DFT results

Zn2InSn2 (No. 139)
functional: GGA-PBEsol
cell volume (Z = 2): 227.1 Å³

WPtMo2S8 (No. 187)
functional: r2SCAN+D3(BJ)
cell volume: 219.1 Å³
number of formula units Z: 1

HfZrVN3 (No. 156)
functional: GGA-PBEsol
remark: doubtful
cell volume (6 atoms): 63.32 Å³
volume per atom: 10.55 Å³

MgAg2Cd (No. 225)
functional: rSCAN
cell volume: 292.6 Å³
number of formula units Z: 4

1T-HfS2 (P-3m1)
functional: PBE+D3(BJ)
cell volume (3 atoms): 64.67 Å³

K4In2Si8O21 (No. 14)
functional: r²SCAN
cell volume: 1018 Å³
number of atoms in the cell: 70
volume per atom: 14.55 Å³

CdS (No. 160)
functional: PET-OMat-S (machine-learned potential)
cell volume (hexagonal axes): 1099 Å³
number of atoms in the cell: 42

Ru6CoAg (No. 200)
functional: GGA-PBEsol
cell volume: 109.5 Å³
number of formula units Z: 1

Cr4Ge2O9 (No. 5)
functional: r2SCAN+U
cell volume (30 atoms): 323.4 Å³
volume per atom: 10.78 Å³

Ca2MgSe3 (No. 164)
functional: GGA-PBEsol
cell volume (6 atoms): 141.4 Å³
volume per atom: 23.57 Å³

rhombohedral Bi2Te3 (No. 166)
functional: B3LYP
remark: it relaxed far from the starting structure
cell volume (hexagonal axes, Z = 3): 770.7 Å³

fergusonite LuNbO4 (C2/c)
functional: GGA-PBEsol
cell volume: 280.7 Å³
number of atoms in the cell: 24
volume per atom: 11.69 Å³

Mn4FeCo10Si5 (No. 166)
functional: r²SCAN
cell volume (hexagonal axes, 60 atoms): 654.0 Å³

NaCuTe (No. 12)
functional: r2SCAN+rVV10
cell volume: 265.3 Å³
number of formula units Z: 4

CuIn3Al8Sb12 (No. 1)
functional: r2SCAN+rVV10
cell volume (Z = 1): 719.8 Å³
volume per atom: 29.99 Å³

Li2Mo2O5(SeO3)2 (No. 31)
functional: GGA-PBEsol
cell volume (Z = 12): 2658 Å³

CsZrF5 (P4/mmm)
functional: r²SCAN
cell volume: 153.0 Å³
number of formula units Z: 1
volume per atom: 21.85 Å³

Mg2CdBN3 (No. 194)
functional: AM05
cell volume: 194.3 Å³
number of atoms in the cell: 14
volume per atom: 13.88 Å³

Co3Al2Se6 (No. 146)
functional: MACE-MPA-0 (machine-learned potential)
cell volume (hexagonal axes, 33 atoms): 730.8 Å³

Sc6Cu4AlIn (No. 65)
functional: PET-OMat-S (machine-learned potential)
cell volume: 443.9 Å³
number of formula units Z: 2
volume per atom: 18.50 Å³

Co13Ni2 (P-1)
functional: r²SCAN
cell volume (15 atoms): 164.2 Å³

Mg3CdO4 (No. 65)
functional: r²SCAN
cell volume: 165.6 Å³
number of formula units Z: 2
volume per atom: 10.35 Å³

CoPd (P-3m1)
functional: GGA-PBE
cell volume (6 atoms): 79.88 Å³

ScTaMo4 (No. 216)
functional: PET-MAD-S 1.6 (machine-learned potential)
cell volume (Z = 4): 415.0 Å³